Simulation summary

We ran r2SCAN+rVV10 with HSE06 band edges on the Al self-interstitial (Al_i) in Al4SnSe7 (Pc) (in the growth that favours it most) (remark: further charges may be stable) and found that its charge-state +3 formation energy (EF at the VB maximum) is -1.75 eV, its charge-state +2 formation energy (EF at the VB maximum) is -0.97 eV, its charge-state +1 formation energy (EF at the VB maximum) is 0.07 eV, its charge-state 0 formation energy (EF at the VB maximum) is 2.76 eV and its charge-state -1 formation energy (EF at the VB maximum) is 5.08 eV.
When Na2TlInBr4 (P2/m) (+3% uniaxial strain along [100]) is calculated with MACE-MPA-0 (machine-learned potential), the lowest optical phonon frequency at Γ (imaginary shown as negative) is 29.07 cm^-1.
We ran HSE06 on the (010) face of monoclinic CsHSO4 (a half layer of O termination above O, from the bulk band edges) and found that its surface ionization energy is 8.29 eV.
When LaFe4Al8 (I4/mmm) is calculated with AM05, the magnetic moment is 0.44 Bohr magnetons per atom.
When Pb4Lu2O7 (I4) (no spin) is calculated with r2SCAN, the ρ is 8.48 g/cm3 and the cohesive energy of the solid is 5.26 eV per atom.
When MoSn3S2Se6 (P3m1) is calculated with r2SCAN-L (remark: doubtful: the average over energy may be far from the value at the Fermi level itself, and can even change the other way), the DOS within ~0.4 eV of EF is 0.300 states/eV per atom.
We ran HSE06 + spin-orbit coupling on holes in CuAlCl4 (P-42c) (remark: The holes are so heavy that they may hop rather than move in bands, which the calculation assumes) and found that its Seebeck coefficient at 600 K and a carrier concentration of 1e+18 cm⁻³ is 787 uV/K, its Seebeck coefficient at 600 K and a carrier concentration of 1e+19 cm⁻³ is 589 uV/K, its Seebeck coefficient at 600 K and a carrier concentration of 1e+20 cm⁻³ is 392 uV/K and its Seebeck coefficient at 600 K and a carrier concentration of 1e+21 cm⁻³ is 204 uV/K.
We ran r2SCAN+DMFT at 600 K with a fixed double counting on B2 NiAl (Pm-3m) and found that its proportion of states on the magnetic ions at the poorer edge of the DMFT band gap, defined as 0 if the gap is absent or set by a broad band is 0.00 %.
We ran PET-OMAD-S (machine-learned potential) on CaLaPd4Ga2 (P-6m2) and found that its bulk modulus B0 is 74 GPa.
We ran r2SCAN on CaRhPtGa2 (P4/nmm) and found that its E_f is -0.89 eV per atom.
When Ni2MoO4 (Fd-3m) is calculated with r2SCAN+U, the maximum local magnetic moment is 1.65 μ_B, the magnetic polarization J is 0.31 T and the E(lowest non-FM order) − E(FM) is -101 meV per magnetic atom.
When scheelite-type NaReO4 is calculated with r2SCAN, the E_f is -1.98 eV per atom. Measurements on NaReO4 (I41/a) find a formation enthalpy of -249.4 kcal/mol (298 K).
We ran r2SCAN on B2 NdZn and found that its E_f is -0.34 eV per atom.
We ran r2SCAN on Zr8Co2Ru (C2/m) and found that its real part of the dielectric constant at a wavelength of 633 nm is 3.5 and its ε2 at 633 nm is 27.
We ran r2SCAN on ScCoAl2 (Pnma) and found that its Drude plasma energy ħΩ_p is 1.40 eV, its square root of the mean-square Fermi velocity is 1.87 ×10⁵ m/s, its electrical resistivity times electron MFP is 51.3 ×10⁻¹⁶ Ω m², its minimum unscreened plasma frequency is 0.93 eV, its maximum Drude plasma frequency is 2.00 eV and its ρλ product along the best axis is 27.1 ×10⁻¹⁶ Ω m².
We ran r2SCAN on SrCa2N2 (P-3m1) and found that its electronic dielectric constant is 5.50, its vibrational part of the static dielectric constant is 18.5, its refractive index is 2.35, its linear birefringence is 0.072, its below-gap reflectance is 0.162 and its electronic polarizability volume is 13.2 Å³ per formula unit.
We ran HSE06 + spin-orbit coupling on CB electrons in Ag3PTe4 (Pmn21) and found that its Seebeck coefficient at 900 K and a carrier concentration of 1e+18 cm⁻³ is -84 uV/K, its Seebeck coefficient at 900 K and a carrier concentration of 1e+19 cm⁻³ is -382 uV/K, its Seebeck coefficient at 900 K and a carrier concentration of 1e+20 cm⁻³ is -249 uV/K and its Seebeck coefficient at 900 K and a carrier concentration of 1e+21 cm⁻³ is -95 uV/K.
When melt-quenched amorphous Si20.3Al12.3Sc5.8O49.3N12.3 is calculated with HSE06 (remark: a learned potential made the glass), the computed bandgap with tail states is 4.556 eV.
When K2InH5 (P4/mmm) is calculated with MS2, the directionally averaged hole effective mass (harmonic mean) is 0.790 mₑ.
We ran r2SCAN+U on V3O5 (Cc) and found that its current spin polarization along the optimal direction is 0.00 %, its largest altermagnetic splitting between spin-up and spin-down bands is 0.00 eV and its mean altermagnetic band splitting is 0.000 eV.
We ran r2SCAN on a statistically disordered mixed crystal of Al3.5Ru0.5C3 (R-3m) and found that its V/N is 11.6 Å³ per atom.
We ran r2SCAN on TiPdCuZn (F-43m) and found that its E_f is -0.37 eV per atom.
We ran r2SCAN on NbO2 (P-1) and found that its root-mean-square displacement of niobium atoms along a at 298 K is 0.068 Å, its u_rms(Nb) along b at 298 K is 0.060 Å, its rms thermal displacement of Nb atoms parallel to c at 298 K is 0.063 Å, its root-mean-square displacement of oxygen atoms along a at 298 K is 0.078 Å, its u_rms(O) along b at 298 K is 0.079 Å and its rms thermal displacement of O atoms parallel to c at 298 K is 0.077 Å.
When GaAlN2 (Pmmn) is calculated with OFR2, the computed Eg is 2.22 eV.
When Ta2V2Si4SbP3 (I4mm) is calculated with LAK (remark: doubtful: it includes the strain energy of another functional's geometry), the E_f is -0.31 eV per atom.
When InAlAs2 (R3m) is calculated with r2SCAN+rVV10, the bandgap pressure coefficient αP is 88.7 meV/GPa, the computed volume deformation potential of the band gap aV is -6.02 eV, the computed dE_g^dir/d ln V is -6.02 eV and the inverse volume compressibility is 67.8 GPa.
We ran GW (G0W0 from PBE) on CaTiPb2O6 (P4mm) (-0.75% biaxial strain in the (001) plane) and found that its computed Eg is 1.45 eV.
We ran r2SCAN+rVV10 on 1L antimonene/Tl(0001) and found that its unrelaxed work of adhesion is 0.498 J m⁻², its out-of-plane spacing between the 2D layer and the electrode is 3.065 Å and its contact work function is 3.606 eV.
We ran r2SCAN on Ba2CaB6O12 (R-3c) (at 300 K) and found that its median vg of heat-carrying phonons is 2.9 km/s.
We ran PET-OMat-S (machine-learned potential) on Cr2AuSe4 (Fd-3m) and found that its E_f is -0.40 eV per atom.
When K2CaMn2Te4 (Cm) is calculated with PBEsol, the E_f is -0.79 eV per atom.
We ran GFN1-xTB (tight binding) on SiGe (Pmma) and found that its V/N is 23.1 Å³ per atom.